First-principles data

[DFT-LDA] Zr3RuO in Cmcm: unit-cell volume (20 atoms) = 318.6 Å³, volume per atom = 15.93 Å³
[r2SCAN+rVV10] SiI2 in Pnma, #62: unit-cell volume (Z = 4) = 446.4 Å³
[r2SCAN+U] NiFeGaO4 in Imma, #74: unit-cell volume = 287.6 Å³, number of formula units Z = 4
[DFT (PBEsol)] Mg5RhIn2 in Amm2: unit-cell volume = 306.0 Å³, number of atoms in the cell = 16
[DFT (PBE)] Li2CuMn3O8 in R-3m, #166 (remark: doubtful): unit-cell volume (hexagonal axes, 42 atoms) = 421.8 Å³, volume per atom = 10.04 Å³
[DFT (PBE)] VTiSi2 in P21/m: unit-cell volume (Z = 2) = 112.4 Å³
[vdW-DF-cx] ZrSe3 in P21/m: unit-cell volume (8 atoms) = 186.3 Å³, volume per atom = 23.29 Å³
[DFT (PBEsol)] Ca3NiAl3Si2 in P-62m, #189: unit-cell volume (9 atoms) = 171.5 Å³